r²SCAN+rVV10 predicts that Ca2SnBr6 (R-3m) has a Ca-site Vzz of 0.85 ×10²¹ V/m², a calcium electric field gradient (EFG) asymmetry parameter of 0.00, a magnitude of the Ca quadrupole coupling constant of 0.841 MHz, a highest ν_NQR(Ca) of 0.180 MHz, a Sn-site Vzz of 1.43 ×10²¹ V/m² and a tin electric field gradient (EFG) asymmetry parameter of 0.00.
r²SCAN+rVV10 predicts that a-Hf0.87Si0.13O1.8N0.14 (remark: a learned potential made the glass) has a mean Born effective charge (BEC) on hafnium atoms of 4.97 e, a mean Born effective charge (BEC) on nitrogen atoms of -2.92 e, a mean Born effective charge (BEC) on oxygen atoms of -2.45 e and a mean Born effective charge (BEC) on silicon atoms of 3.46 e.
PBEsol+DMFT predicts that Al5Ru (No. 140) has a largest screened d-shell local moment in the paramagnetic phase of 0.062 μB, a max. instantaneous d moment of 1.353 μB and a quasiparticle mass enhancement factor m*/mb of 1.029.
r²SCAN predicts that Cu4Gd4Rb2S9 (No. 12) has an energy above the convex hull of 5 meV per atom, an E_coh of 4.77 eV per atom and a ρ_calc of 5.29 g/cm³.
PBEsol+DMFT gives an atomically thin sheet of TlRuOCl4 (No. 12) (1 layer thick) a largest screened d-shell local moment in the paramagnetic phase of 0.107 μB, a max. instantaneous d moment of 1.596 μB and a quasiparticle mass enhancement factor m*/mb of 1.102.
r²SCAN with spin–orbit coupling predicts that Cs3CrF6 (C2/m) has a MCA constant of 0.0007 MJ/m³, an anisotropy energy E_ani of 0.0010 meV per magnetic atom and a spin magnetisation of 0.17 T.
r²SCAN+rVV10 predicts that CaSO4 (Pmn21) has a net magnetic moment μ of 0.00 μB/atom.
r²SCAN+U predicts that TaZrCrO6 (No. 102) has a paramagnetic Curie–Weiss temperature of -8.6 K.
r²SCAN shifted to the HSE06 gap gives o-LiBH4 a direct absorption edge (α = 1 μm⁻¹) of 8.46 eV, a calculated onset energy in excess of the band gap Eg of 0.03 eV, a direct absorption edge (α = 10 μm⁻¹) of 8.75 eV, a direct absorption coefficient at 589 nm of 0.00 per μm and an ideal solar conversion efficiency of a 0.5 micron thick PV cell without phonon-assisted absorption of 0.0 %.
r²SCAN predicts that Ir5TaTi4 (No. 123) has a real part of the relative permittivity at 633 nm of 16 and an absorptive part ε2 of the complex permittivity for 633 nm light of 27.
r²SCAN gives W6V5Ta (No. 71) a Ta 5d PDOS at EF (states/eV/Ta atom) of 0.48, a V 3d PDOS at EF (states/eV/V atom) of 0.82 and a W 5d PDOS at EF (states/eV/W atom) of 0.62.
r²SCAN+rVV10 predicts that PbGd2Br2 (P-3m1) has a calculated monolayer bandgap Eg of 0.25 eV, a calculated Eg,dir (monolayer) of 0.69 eV and a calculated Eg (monolayer, with SOC) of 0.00 eV.
DD-RSH-CAM gives antisite sodium on the barium sublattice (Na_Ba) in Ba4NaSb3O12 (No. 229) (remark: further charges may be stable) a charge-state transition level (-/0) referenced to the VBM of 1.75 eV and a charge-state transition level (-/0) under the CBM of 3.31 eV.
PBEsol gives Co2C (No. 58) (under uniaxial strain of +2.4% in the [100] direction) a softest optical mode frequency at q = 0 (negative if unstable) of 137.9 cm-1.
r²SCAN gives Zn2RuSc (No. 139) a Sc 3d PDOS at EF (states/eV/Sc atom) of 0.25, a Ru 4d PDOS at EF (states/eV/Ru atom) of 0.57 and a Zn 3d PDOS at EF (states/eV/Zn atom) of 0.006.
r²SCAN with HSE06 band edges predicts that bromine at the selenium position (Br_Se) in LiGeSe2 (No. 2) (Wyckoff position 2i (0.26, 0.66, 0.07), at the chemical potential limit that most favours the defect) (remark: further charges may be stable) has a defect formation energy E^f for a mid-gap Fermi level of 0.68 eV.
r²SCAN gives CuMgBa (No. 189) a spectral extent of optical hyperbolicity of 0.00 eV and a mean imaginary dielectric constant ε₂ due to interband transitions at wavelengths of 800 to 2500 nm of 36.
r²SCAN+rVV10 with HSE06 band edges predicts that lithium at the lead position (Li_Pb) in massicot (PbO) (growth conditions giving the lowest defect formation energy) (remark: further charges may be stable) has a defect formation energy E^f for a mid-gap Fermi level of 0.60 eV.
r²SCAN+rVV10 shifted to the HSE06 gap gives MgYbRb2Sb2 (No. 115) a calculated onset energy in excess of the band gap Eg of 0.18 eV, a direct absorption edge (α = 10 μm⁻¹) of 2.03 eV, a direct absorption coefficient at 589 nm of 11 per μm and an ideal solar conversion efficiency of a 0.5 micron thick PV cell without phonon-assisted absorption of 26.2 %.
GW (G₀W₀@r²SCAN) gives Nd2O2Te (No. 139) (remark: 4f levels left out) a calculated bandgap of 2.97 eV.
r²SCAN gives InZn3Cu4La2 (No. 115) a ρλ product along the least favorable axis of 24.1 ×10⁻¹⁶ Ω m².
PET-OMAD-S (machine-learned potential) predicts that NiCu2 (I4/mmm) (-1.6% uniaxial strain along [110]) (remark: without LO-TO splitting) has a highest optical phonon frequency at Γ of 255 cm-1.
r²SCAN predicts that ZnLiGe (No. 62) (nonmagnetic calculation) has a ρ_calc of 4.86 g/cm³, an E_coh of 2.52 eV per atom and a DOS at the Fermi level of 0.235 per eV per atom.
HSE06 gives Ca2RhZn3 (R-3m) a B0 of 66 GPa.